LaZnPO [No. 129], O-site vacancy (VO) by r2SCAN with HSE06 band edges (remark: further charges may be stable) -> emission linewidth at 300 K for hole capture by the +1 charge state 0.40 eV
In₂Ga₂NAs₃ [No. 8] by PBEsol -> lowest zone-centre optic mode frequency (negative when imaginary) 39.01 cm-1
TaRuSb [No. 216] by r²SCAN (remark: signs depend on the cell's orientation) -> SHG coefficient d14 38.8 pm/V
Zr₃MnFe₈ [No. 160] by r2SCAN + spin-orbit coupling -> anisotropy constant K -0.097 MJ/m³, MCA energy -0.012 meV per magnetic atom, total spin magnetisation (μ₀M_spin) 1.28 T
KNa₃F₄ [No. 65] by HSE06 -> computed band gap 8.22 eV
FrLuZnTe3 [Cmcm] by r2SCAN+rVV10 -> lutetium 5d occupation number per atom 2.0, lutetium 4f occupation number per atom 14, occupied Lu 4f band center relative to the valence band maximum -5.11 eV, zinc 3d occupation number per atom 10, occupied Zn 3d band center relative to the valence band maximum -7.02 eV, tellurium 5s occupation number per atom 1.8
Al₂SnF₈ [No. 13] by HSE06 -> computed band gap 5.99 eV
Ru₄ZnP₂ [No. 62], Mössbauer hyperfine parameters of 99Ru by r²SCAN -> mean IS (vs. metallic Ru) -0.49 mm/s
PdPtF₆ [No. 148] by r²SCAN -> in-plane electron effective mass m*ab 3.0 mₑ, effective mass of electrons along the crystallographic c axis 3.3 mₑ
Ti₆VO₁₂ [No. 148] by r²SCAN -> bulk elastic modulus 197 GPa
KTlUCl6 [P-31c] by r2SCAN+U -> dNN(U–Cl) 2.64 angstrom, dNN(K–Cl) 3.14 angstrom, dNN(Tl–Cl) 3.23 angstrom
Tl₂VBr₅ [No. 63] by r2SCAN+U+rVV10 shifted to the HSE06 gap -> refractive index n (λ → ∞) 2.13, ε_inf 4.53, 589 nm refractive index 2.30, birefringence Δn at long wavelengths 0.016, birefringence at a wavelength of 589 nm 0.077, threshold energy for direct absorption of 1 per micrometer 2.29 eV
YNiGe [No. 129] by MACE-MPA-0 (machine-learned potential) -> bulk elastic modulus 93 GPa
CuInW₂O₈ [No. 15], W-on-In antisite defect (WIn) by HSE06 -> trap level Et − Ev (3+/2+) 0.03 eV, trap depth Ec − Et (3+/2+) 1.65 eV, trap level Et − Ev (2+/+) 0.45 eV, trap depth Ec − Et (2+/+) 1.23 eV, trap level Et − Ev (+/0) 0.94 eV, trap depth Ec − Et (+/0) 0.74 eV
Y2Sc2C2N [C2/m] by r²SCAN -> worst-axis resistivity scaling figure of merit ρ0 × λ 170 ×10⁻¹⁶ Ω m², transport spin polarisation 56 %
YMg₁₂ [No. 139] by r²SCAN -> color coordinate L* 92, color coordinate a* 0.00, CIELAB b* -2, C* (CIELAB color) 2